Calculated properties

NbCuAl in I4mm, #107 by r2SCAN → ħω_p (intraband, unscreened) 4.64 eV, lowest bare plasma energy over all polarisations 2.57 eV, lowest plasmon excitation energy 17.62 eV, fraction of incident sunlight absorbed by an opaque specimen 43 %, visible transmittance T_vis at a film thickness of 10 nm 25 %, width of the hyperbolic region 0.09 eV
amorphous AsS (atomic ratio As:S = 40:60) by r2SCAN+rVV10 (remark: a learned potential made the glass; this method failed its lab check; its conductivities tend to be low) → Allen-Feldman thermal conductivity at 300 K 0.197 W/(m·K), coefficient of thermal diffusivity at 300 K 0.139 mm²/s
Gd3Sn7 in Cmmm by r2SCAN → Gd-5d N(E_F) per eV per Gd atom 0.45, Gd-4f N(E_F) per eV per Gd atom 0.057, Sn-5s N(E_F) per eV per Sn atom 0.052, Sn-5p N(E_F) per eV per Sn atom 0.28
BaSn2F11 in Cmmm, #65 by r2SCAN → width of the fully spin-polarized energy window below the VBM 0.00 eV, absolute difference between majority- and minority-spin CBM energies 3.46 eV